C4 Cd1 N4 S4 Zn1 [I-4] by DFT (r2SCAN) -> unit cell volume (28 atoms) 562.5 Å³
HfNb2C [Cmmm] by DFT (r2SCAN) -> unit-cell volume (8 atoms) 128.7 Å³, volume per atom 16.09 Å³
Pb9Cd3Se4S2Te6 [C2/m] by PET-OMAD-S (machine-learned potential) -> unit cell volume 1380 Å³, number of formula units Z 2
zirconium selenide ZrSe2 [P42/nmc] by r2SCAN+D3(BJ) -> unit cell volume 142.4 Å³, number of formula units Z 2
intermetallic Nb2Ga [P42/mnm] by DFT (r2SCAN) -> unit-cell volume (30 atoms) 504.0 Å³
Bi1 O6 Sb1 Sr1 [P312] by r2SCAN+rVV10 -> unit cell volume (9 atoms) 135.5 Å³
Ba3SbI3 [Pm-3m] by r2SCAN+rVV10 -> unit cell volume (Z = 1) 339.8 Å³
Cu1 N2 P1 [I-42d] by PET-MAD-S 1.6 (machine-learned potential) -> volume of the unit cell 152.8 Å³, number of formula units Z 4
LaPtAu2 [I4/mmm] by DFT (LDA) -> cell volume V 156.7 Å³, number of formula units Z 2, volume per atom 19.59 Å³
As1 Mn1 O3 [R3m] by DFT (PBEsol) -> cell volume (hexagonal axes, 15 atoms) 187.4 Å³, volume per atom 12.49 Å³
rock-salt CoO by r2SCAN+D4 -> volume of the unit cell 75.20 Å³, number of atoms in the cell 8
α-GeTe by PET-MAD-S 1.6 (machine-learned potential) -> volume of the unit cell (hexagonal axes) 167.0 Å³, number of formula units Z 3